Computed values

## SrIrPdO₆ (No. 149)
r2SCAN meta-GGA results
remark: another spin order may be lower
total magnetic moment: 3.00 μB/formula unit

## Mg₂InAlO₅ (No. 160)
r2SCAN meta-GGA results
total magnetic moment: 0.00 μB/formula unit

## La₇Ag₈ScO₁₆ (No. 166)
B3LYP results
total magnetic moment: 0.00 μB/formula unit

## BaRu2Ge2 (I4/mmm)
DFT (PBE) results
total magnetic moment: 0.00 μB/formula unit

## Cs₂KHoCl₆ (No. 225)
DFT (PBEsol) results
remark: another spin order may be lower
total magnetic moment: 4.0 μB/formula unit

## BaBeHBr₃ (No. 14)
HSE06+D3 results
total magnetic moment: 0.00 μB/formula unit

## MnNiGa2 (I4/mmm)
r2SCAN meta-GGA results
total magnetic moment: 0.00 μB/formula unit

## YAG (Y₃Al₅O₁₂)
SCAN results
total magnetic moment: 0.00 μB/formula unit

## Cs₇Ca₂H₁₁ (No. 139)
r²SCAN+rVV10 results
total magnetic moment: 0.00 μB/formula unit

## Ca₃CoO (No. 221)
r2SCAN meta-GGA results
remark: doubtful; another spin order may be lower
total magnetic moment: 0.74 μB/formula unit

## RbNpH₂Br₈ (No. 2)
r²SCAN+rVV10 results
total magnetic moment: 0.00 μB/formula unit

## Cr₃TaSe₈ (No. 194)
r2SCAN meta-GGA results
total magnetic moment: 0.00 μB/formula unit

## V₃Fe₁₂Al (No. 187)
DFT (PBE) results
remark: another spin order may be lower
total magnetic moment: 17.33 μB/formula unit

## SrZrCo₂ (No. 123)
r2SCAN meta-GGA results
remark: another spin order may be lower
total magnetic moment: 1.45 μB/formula unit

## CrPd2O6 (C2/m)
rVV10 results
remark: another spin order may be lower
total magnetic moment: 2.00 μB/formula unit

## MnSn₄ (No. 69)
HSE12s results
total magnetic moment: 0.00 μB/formula unit